Calculated properties

Rh$_{4}$Cu$_{3}$YO$_{12}$ in Im$\bar{3}$ by r2SCAN+U -> interband ε$_{2}$ at 0.5 eV 15, interband ε$_{2}$ at 0.75 eV 8.0, interband ε$_{2}$ at 1 eV 4.6, interband ε$_{2}$ at 1.25 eV 2.2, interband ε$_{2}$ at 1.5 eV 1.0, interband ε$_{2}$ at 2 eV 6.6
NbZr$_{2}$Y$_{3}$N$_{6}$ in C2/m by DFT (r2SCAN) -> interband ε$_{2}$ at 0.5 eV 31, interband ε$_{2}$ at 0.75 eV 35, interband ε$_{2}$ at 1 eV 36, interband ε$_{2}$ at 1.25 eV 19, interband ε$_{2}$ at 1.5 eV 10, interband ε$_{2}$ at 2 eV 3.3
PdIrHf$_{4}$ in P4/mcc by DFT (r2SCAN) -> interband ε$_{2}$ at 0.5 eV 106, interband ε$_{2}$ at 0.75 eV 72, interband ε$_{2}$ at 1 eV 55, interband ε$_{2}$ at 1.25 eV 44, interband ε$_{2}$ at 1.5 eV 29, interband ε$_{2}$ at 2 eV 18
RhPt$_{2}$MgO$_{6}$ in Cmmm by DFT (r2SCAN) -> interband ε$_{2}$ at 3 eV 8.0, interband ε$_{2}$ at 5 eV 6.2